DFT results

* Nb5Ga2Ge (I4/mcm): r2SCAN unscreened Drude plasma energy 2.96 eV, lowest unscreened intraband plasma energy over electric-field directions 2.32 eV, lowest bulk plasmon energy 19.78 eV, fraction of incident sunlight absorbed by an opaque specimen 43 %, light transmittance τ_v of a 10 nm layer 18 %, energy width ΔE of the hyperbolic window 0.00 eV
* Pd3Cd2In2 (R-3m): r2SCAN unscreened Drude plasma energy 6.03 eV, lowest unscreened intraband plasma energy over electric-field directions 4.80 eV, lowest bulk plasmon energy 10.69 eV, −ε′/ε″ (633 nm) 2.1, fraction of incident sunlight absorbed by an opaque specimen 27 %, light transmittance τ_v of a 10 nm layer 50 %
* NiPd3As2 (Ibam): r2SCAN unscreened Drude plasma energy 4.05 eV, lowest unscreened intraband plasma energy over electric-field directions 3.73 eV, lowest bulk plasmon energy 15.98 eV, −ε′/ε″ (633 nm) 0.05, fraction of incident sunlight absorbed by an opaque specimen 42 %, light transmittance τ_v of a 10 nm layer 31 %
* La2Pd4CuSn3 (P-4m2, tetragonal): r2SCAN unscreened Drude plasma energy 4.07 eV, lowest unscreened intraband plasma energy over electric-field directions 3.27 eV, lowest bulk plasmon energy 11.50 eV, −ε′/ε″ (633 nm) 0.08, fraction of incident sunlight absorbed by an opaque specimen 42 %, light transmittance τ_v of a 10 nm layer 34 %
* MnFeAl2 (P4/mmm, tetragonal): r2SCAN unscreened Drude plasma energy 3.22 eV, lowest bulk plasmon energy 17.70 eV, fraction of incident sunlight absorbed by an opaque specimen 45 %, light transmittance τ_v of a 10 nm layer 22 %, energy width ΔE of the hyperbolic window 0.00 eV, ⟨ε_2^inter⟩ (800–2500 nm) 34
* Zr4GeC2Sb (P-6m2): r2SCAN unscreened Drude plasma energy 4.51 eV, lowest unscreened intraband plasma energy over electric-field directions 2.90 eV, lowest bulk plasmon energy 18.33 eV, −ε′/ε″ (633 nm) 0.02, fraction of incident sunlight absorbed by an opaque specimen 44 %, light transmittance τ_v of a 10 nm layer 29 %
* Ba2Ti2O5 (Pmmm, orthorhombic): r2SCAN+U unscreened Drude plasma energy 2.22 eV, lowest unscreened intraband plasma energy over electric-field directions 1.09 eV, lowest bulk plasmon energy 0.78 eV, interband transition threshold 0.72 eV, width Δ(ħω) of the transparency band above the plasmon 0.00 eV, fraction of incident sunlight absorbed by an opaque specimen 79 %
* Zr5Co2Au2 (Cmce, orthorhombic): r2SCAN unscreened Drude plasma energy 2.06 eV, lowest unscreened intraband plasma energy over electric-field directions 1.71 eV, lowest bulk plasmon energy 14.87 eV, −ε′/ε″ (633 nm) 0.01, fraction of incident sunlight absorbed by an opaque specimen 40 %, light transmittance τ_v of a 10 nm layer 20 %
* Ca3AgAu2 (Cmmm): r2SCAN unscreened Drude plasma energy 6.28 eV, lowest unscreened intraband plasma energy over electric-field directions 6.17 eV, lowest bulk plasmon energy 10.56 eV, −ε′/ε″ (633 nm) 0.72, fraction of incident sunlight absorbed by an opaque specimen 31 %, light transmittance τ_v of a 10 nm layer 48 %
* Mg13Ir3 (R-3c, rhombohedral): r2SCAN unscreened Drude plasma energy 3.13 eV, lowest bulk plasmon energy 13.02 eV, −ε′/ε″ (633 nm) 0.08, fraction of incident sunlight absorbed by an opaque specimen 36 %, light transmittance τ_v of a 10 nm layer 29 %, energy width ΔE of the hyperbolic window 0.00 eV
* PtTeS (P3m1, trigonal): r2SCAN+rVV10 unscreened Drude plasma energy 2.49 eV, lowest unscreened intraband plasma energy over electric-field directions 2.39 eV, lowest bulk plasmon energy 20.56 eV, fraction of incident sunlight absorbed by an opaque specimen 43 %, light transmittance τ_v of a 10 nm layer 16 %, energy width ΔE of the hyperbolic window 0.00 eV
* MgZr2In2 (P4/mbm): r2SCAN unscreened Drude plasma energy 2.04 eV, lowest bulk plasmon energy 13.59 eV, −ε′/ε″ (633 nm) 0.07, fraction of incident sunlight absorbed by an opaque specimen 46 %, light transmittance τ_v of a 10 nm layer 30 %, energy width ΔE of the hyperbolic window 0.00 eV
* Th6PSe3S2 (C2/m): r2SCAN+rVV10 unscreened Drude plasma energy 4.50 eV, lowest unscreened intraband plasma energy over electric-field directions 4.04 eV, lowest bulk plasmon energy 13.47 eV, −ε′/ε″ (633 nm) 1.6, fraction of incident sunlight absorbed by an opaque specimen 33 %, light transmittance τ_v of a 10 nm layer 60 %
* SrCaPdAg (Amm2, orthorhombic): r2SCAN unscreened Drude plasma energy 4.15 eV, lowest unscreened intraband plasma energy over electric-field directions 3.56 eV, lowest bulk plasmon energy 6.09 eV, −ε′/ε″ (633 nm) 0.61, fraction of incident sunlight absorbed by an opaque specimen 42 %, light transmittance τ_v of a 10 nm layer 40 %
* Zr6AgSb2 (P-62m): r2SCAN unscreened Drude plasma energy 2.94 eV, lowest unscreened intraband plasma energy over electric-field directions 1.75 eV, lowest bulk plasmon energy 16.17 eV, fraction of incident sunlight absorbed by an opaque specimen 45 %, light transmittance τ_v of a 10 nm layer 23 %, energy width ΔE of the hyperbolic window 0.00 eV
* La4CTe2S (P2/m, monoclinic): r2SCAN+rVV10 unscreened Drude plasma energy 2.38 eV, lowest unscreened intraband plasma energy over electric-field directions 1.64 eV, lowest bulk plasmon energy 13.67 eV, fraction of incident sunlight absorbed by an opaque specimen 67 %, light transmittance τ_v of a 10 nm layer 66 %, energy width ΔE of the hyperbolic window 0.00 eV
* Y3Pd2Cu (P2_1/m, monoclinic): r2SCAN unscreened Drude plasma energy 2.96 eV, lowest unscreened intraband plasma energy over electric-field directions 2.56 eV, lowest bulk plasmon energy 11.70 eV, −ε′/ε″ (633 nm) 0.35, fraction of incident sunlight absorbed by an opaque specimen 41 %, light transmittance τ_v of a 10 nm layer 36 %
* Ti4Sn2CO (P-3m1, trigonal): r2SCAN unscreened Drude plasma energy 4.63 eV, lowest unscreened intraband plasma energy over electric-field directions 3.02 eV, lowest bulk plasmon energy 15.71 eV, −ε′/ε″ (633 nm) 0.03, fraction of incident sunlight absorbed by an opaque specimen 42 %, light transmittance τ_v of a 10 nm layer 26 %
* Y6C2TeSe3 (C2/m, monoclinic): r2SCAN unscreened Drude plasma energy 2.68 eV, lowest unscreened intraband plasma energy over electric-field directions 2.25 eV, lowest bulk plasmon energy 16.56 eV, fraction of incident sunlight absorbed by an opaque specimen 69 %, light transmittance τ_v of a 10 nm layer 59 %, energy width ΔE of the hyperbolic window 0.01 eV
* Mg3IrPd2Ga3 (P-62m, hexagonal): r2SCAN unscreened Drude plasma energy 4.59 eV, lowest unscreened intraband plasma energy over electric-field directions 4.50 eV, lowest bulk plasmon energy 16.25 eV, −ε′/ε″ (633 nm) 0.85, fraction of incident sunlight absorbed by an opaque specimen 35 %, light transmittance τ_v of a 10 nm layer 32 %
* YPdSi3 (I4mm): r2SCAN unscreened Drude plasma energy 5.29 eV, lowest unscreened intraband plasma energy over electric-field directions 3.50 eV, lowest bulk plasmon energy 16.73 eV, fraction of incident sunlight absorbed by an opaque specimen 39 %, light transmittance τ_v of a 10 nm layer 18 %, energy width ΔE of the hyperbolic window 0.00 eV
* Cu2HfAl (P6_3/mmc, hexagonal): r2SCAN unscreened Drude plasma energy 3.90 eV, lowest unscreened intraband plasma energy over electric-field directions 3.77 eV, lowest bulk plasmon energy 14.98 eV, fraction of incident sunlight absorbed by an opaque specimen 49 %, light transmittance τ_v of a 10 nm layer 22 %, energy width ΔE of the hyperbolic window 0.00 eV
* V4MoIr5 (P4/mmm, tetragonal): r2SCAN unscreened Drude plasma energy 6.20 eV, lowest unscreened intraband plasma energy over electric-field directions 5.26 eV, lowest bulk plasmon energy 12.74 eV, fraction of incident sunlight absorbed by an opaque specimen 36 %, light transmittance τ_v of a 10 nm layer 11 %, energy width ΔE of the hyperbolic window 0.00 eV
* Y2Rh5Ga4 (Fmmm): r2SCAN unscreened Drude plasma energy 3.37 eV, lowest unscreened intraband plasma energy over electric-field directions 2.12 eV, lowest bulk plasmon energy 12.64 eV, −ε′/ε″ (633 nm) 0.20, fraction of incident sunlight absorbed by an opaque specimen 39 %, light transmittance τ_v of a 10 nm layer 29 %